{"compound": "monoclinic hafnium oxide", "system": "pair made of sulfur replacing oxygen and tantalum replacing hafnium", "method": "PBE0", "remark": "a level of S_O–Ta_Hf may be missing", "binding energy of the complex (isolated defects minus complex) for (S_O–Ta_Hf)³⁺ from S_O²⁺ + Ta_Hf¹⁺ [eV]": -0.44, "binding energy of the complex (isolated defects minus complex) for (S_O–Ta_Hf)¹⁺ from S_O⁰ + Ta_Hf¹⁺ [eV]": 0.13, "binding energy of the complex (isolated defects minus complex) for (S_O–Ta_Hf)⁰ from S_O⁰ + Ta_Hf⁰ [eV]": 0.38, "binding energy of the complex (isolated defects minus complex) for (S_O–Ta_Hf)¹⁻ from S_O⁰ + Ta_Hf¹⁻ [eV]": 0.67}